| formula | symmetry | case | functional | remark | result |
|---|---|---|---|---|---|
| Ta₃Nb₄C₇ | P6₃/m, no. 176 | - | r²SCAN | - | magnetic moment 0.0 μB per atom |
| AuF | P2₁/m, no. 11 | - | r²SCAN + SOC | The undoped crystal's own electrons and holes change the coefficient by 10 μV/K or more up to 10²⁰ per cm³ at 300 K, up to 10²⁰ at 600 K and up to 10²⁰ at 900 K, and the second set's often at heavier doping and lower temperature too. Those values hang on the overlap, and on giving electrons and holes the same relaxation time. r2SCAN can close a real gap. HSE06 gives these bands a gap of 0.23 eV | thermopower S (undoped, T = 300 K) 11 uV/K; thermopower S (undoped, T = 600 K) 15 uV/K; thermopower S (undoped, T = 900 K) 16 uV/K |
| Cu2O(SO4) | C2/m | - | r²SCAN | - | cohesive energy 4.18 eV/atom |
| Y₂RuAl₄Ge₂ | I4/mmm, no. 139 | - | r²SCAN | - | B_0 94 GPa |
| ordered Rb₀.₈₇₅Na₀.₁₂₅Si | Pa3̄, no. 205 | - | r²SCAN | - | mean atoms-in-molecules (AIM) basin volume for Rb 32.6 Å^3; mean atoms-in-molecules (AIM) basin volume for Na 10.3 Å^3; mean atoms-in-molecules (AIM) basin volume for Si 39.6 Å^3 |
| MnInSn₂S₅ | P2₁, no. 4 | - | r²SCAN+rVV10 | - | m_e* (DOS) 3.2 m0; electron effective density of states (Nc) at 300 K 1.4e+20 cm⁻³; energy of the next same-spin conduction band above the lowest conduction band 0.00 eV; hole effective mass m_h* 0.71 m0; DOS effective mass m*_DOS (holes) 1.3 m0; effective density of states in the valence band at 300 K 3.6e+19 cm⁻³ |
| YbNi4Tl | F-43m | - | r²SCAN | - | Ni–Ni nearest-neighbor distance 2.46 Å; shortest Ni–Tl distance 2.90 Å; shortest Yb–Ni distance 2.90 Å |
| LiCo₂O₄ | C2/c, no. 15 | - | r²SCAN+U | - | mass density 4.96 g cm⁻³; formation energy ΔE_cp relative to the most competing phases 7 meV atom⁻¹ |
| AlIn₃P₃Sb | Pm, no. 6 | [100] axis strained uniaxially by -2.4% | PBEsol | without LO-TO splitting | highest-frequency Γ mode without LO–TO splitting 418 cm-1 |
| PaPuMoO₆ | P3̄1c, no. 163 | - | r²SCAN+U | - | calculated E_g 0.9 eV |
| Ag₂VF₈ | C2/m, no. 12 | - | HSE06 | - | calculated single-spin-channel band gap 2.08 eV |
| Cs3Na2SnP3 | Cmce | at 300 K | r²SCAN+rVV10 | - | cubic-to-harmonic force ratio in percent at classical thermal displacements 25; percentage contribution of four-phonon processes to the scattering of heat-carrying phonons 12; tunnelling contribution as a percentage of thermal conductivity 15 |
| MgNi₂Bi₄ | Cmcm, no. 63 | - | r²SCAN+rVV10 | - | N(E_F) 0.41 per eV per atom |
| CoNi₃ | P4/mmm, no. 123 | - | r²SCAN | - | mean atomic volume 11 Å^3/atom |
| GaVO₄ | Cmcm, no. 63 | [100] axis strained uniaxially by +1.5% | HSE06+BSE | - | binding energy E_bind of the lowest momentum-direct exciton 1.101 eV; lowest bright exciton energy 3.929 eV; index of refraction n at a wavelength of 589 nm accounting for electron-hole attraction 2.156 |
| K2NaAl3Sn15 | P1 | temperature: 300 | Boltzmann equation in r²SCAN+rVV10 | - | r2SCAN BTE lattice thermal conductivity at 300 K, averaged over x, y and z 0.58 W/(m·K); minimum over directions of the lattice thermal conductivity κ_l at 300 K from r2SCAN Boltzmann transport 0.52 W/(m·K); κ_L,max/κ_L,min at 300 K (r2SCAN, BTE) 1.32; mean relative phonon linewidth at 300 K (BTE, r2SCAN) 4.23 % |
| Be4TeS3 | I-42m | - | r²SCAN+rVV10 | - | mean atomic volume 16 Å^3/atom |
| ZrCuGaGe | P4/nmm, no. 129 | - | r²SCAN | - | CIE 1976 lightness 73; CIELAB a* 2; colour coordinate b* -3; chroma in the CIE L*a*b* colour space 4 |
| pyrite-type SiAs₂ | Pa3̄, no. 205 | - | r²SCAN | metallic, and in good metals electrons carry most of the heat | ratio of bulk to shear moduli (K/G) 1.60; longitudinal acoustic velocity 5.56 km/s; S-wave velocity V_S 3.25 km/s; v_m 3.60 km/s; Debye temperature 406 K; minimum lattice thermal conductivity 0.96 W/(m·K) |
| Y₆NiIn₂ | P6̄2m, no. 189 | - | r²SCAN | metallic, and in good metals electrons carry most of the heat | ratio of bulk to shear moduli (K/G) 1.97; longitudinal acoustic velocity 4.19 km/s; S-wave velocity V_S 2.30 km/s; v_m 2.57 km/s; Debye temperature 252 K; minimum lattice thermal conductivity 0.53 W/(m·K) |
| KNdTe₂ | R3̄m, no. 166 | start: r²SCAN | G0W0@r²SCAN | 4f levels left out | smallest vertical quasi-particle gap at the G₀W₀ level with an r²SCAN reference 3.41 eV; minimum direct gap minus fundamental gap from G0W0 on top of r2SCAN 0.75 eV |
| BiAlS₂ | C2/c, no. 15 | - | r²SCAN | - | formation energy per atom -0.9 eV/atom |
| C₂₁H₁₅NO₃ | P1̄, no. 2 | - | r²SCAN+rVV10 shifted to the HSE06 gap | - | n at 589 nm along the indicatrix axis 34° from the crystallographic c axis 1.67; principal refractive index at 589 nm (36° from b) 2.02; RI at 589 nm (vibration direction 36° from a) 2.46 |
| WGe₂/AlGaN₂(101̄0) stack | - | - | r²SCAN | - | areal energy density of the interface 2.11 J/m2 |